Calculated properties

Crystal & Symmetry & Functional & Result \\
\hline
HfO$_8$TiZr$_2$ & Pmm2 & DFT (PBEsol) & cell volume 128.2 Å³; number of formula units Z 1 \\
Ag$_5$CuO$_2$Te & P4/mmm & DFT (PBEsol) & cell volume (Z = 1) 170.6 Å³ \\
double perovskite Ba2MgWO6 & Fm-3m & MACE-MPA-0 (machine-learned potential) & cell volume (Z = 4) 557.0 Å³; volume per atom 13.93 Å³ \\
zinc-blende SZn & - & PBE+D3(BJ) & cell volume 156.3 Å³; number of formula units Z 4 \\
CsIn$_4$Ti$_4$W$_6$ & P4/mmm & DFT (PBEsol) & cell volume (Z = 1) 326.6 Å³; volume per atom 21.77 Å³ \\
Sn2C & I-4m2 & SG4 & cell volume (12 atoms) 255.5 Å³; volume per atom 21.29 Å³ \\
Ag$_2$Ge$_2$LaSr & P-3m1 & HSE06 hybrid DFT & cell volume (6 atoms) 149.4 Å³ \\
Li3TaO4 & C2/m & r2SCAN meta-GGA & cell volume (Z = 2) 149.0 Å³; volume per atom 9.310 Å³ \\
hexagonal perovskite Ba$_5$O$_{15}$Ta$_4$ & - & r2SCAN meta-GGA & cell volume (Z = 1) 345.1 Å³ \\
AgTi & Fd-3m & PET-OMat-S (machine-learned potential) & cell volume (Z = 16) 562.7 Å³; volume per atom 17.59 Å³ \\
CuAu-type As$_2$GaIn & - & r2SCAN+rVV10 & cell volume 100.9 Å³; number of formula units Z 1 \\
C$_3$LaN$_3$ & P6$_3$/m & r2SCAN meta-GGA & cell volume (Z = 2) 275.8 Å³; volume per atom 19.70 Å³ \\